FPb3Sr5 in I4/mcm by r²SCAN → N(E_F) 0.45 per eV per atom
SiS2(010) [Ibam] on Cu2HgSiTe4(001) [I-42m] by r2SCAN+rVV10 → work of separation per unit area 0.20 J m⁻², shortest interatomic distance across the interface 2.39 Å, interface dipole potential -0.45 eV